Computed values

r²SCAN+SOC predicts that electron carriers in GaLaO₆Te [P3̄1c] has a thermoelectric power (TEP) at 900 K with doping of 1e+18 per cubic centimetre of -577 μV/K, a thermoelectric power (TEP) at 900 K with doping of 1e+19 per cubic centimetre of -380 μV/K, a thermoelectric power (TEP) at 900 K with doping of 1e+20 per cubic centimetre of -194 μV/K and a thermoelectric power (TEP) at 900 K with doping of 1e+21 per cubic centimetre of -62 μV/K.
r²SCAN+SOC predicts that electron carriers in PPbRbS₄ [P2₁2₁2₁] has a thermoelectric power (TEP) at 900 K with doping of 1e+18 per cubic centimetre of -686 μV/K, a thermoelectric power (TEP) at 900 K with doping of 1e+19 per cubic centimetre of -488 μV/K, a thermoelectric power (TEP) at 900 K with doping of 1e+20 per cubic centimetre of -292 μV/K and a thermoelectric power (TEP) at 900 K with doping of 1e+21 per cubic centimetre of -117 μV/K.
r²SCAN+SOC gives electron carriers in AsBi₃S₆ [P2₁/m] (remark: The undoped crystal's own electrons and holes change the coefficient by 10 μV/K or more up to 10¹⁸ per cm³ at 600 K and up to 10¹⁹ at 900 K, and the second set's often at heavier doping and lower temperature too. Those values hang on the gap, and on giving electrons and holes the same relaxation time. r2SCAN usually makes a gap too narrow. HSE06 gives these bands a gap of 0.95 eV) a thermoelectric power (TEP) at 900 K with doping of 1e+18 per cubic centimetre of -265 μV/K, a thermoelectric power (TEP) at 900 K with doping of 1e+19 per cubic centimetre of -313 μV/K, a thermoelectric power (TEP) at 900 K with doping of 1e+20 per cubic centimetre of -171 μV/K and a thermoelectric power (TEP) at 900 K with doping of 1e+21 per cubic centimetre of -47 μV/K.
HSE06+SOC predicts that electron carriers in tritin tetroxide (Sn₃O₄) [P4₂/mbc] has a thermoelectric power (TEP) at 900 K with doping of 1e+18 per cubic centimetre of -525 μV/K, a thermoelectric power (TEP) at 900 K with doping of 1e+19 per cubic centimetre of -331 μV/K, a thermoelectric power (TEP) at 900 K with doping of 1e+20 per cubic centimetre of -175 μV/K and a thermoelectric power (TEP) at 900 K with doping of 1e+21 per cubic centimetre of -94 μV/K.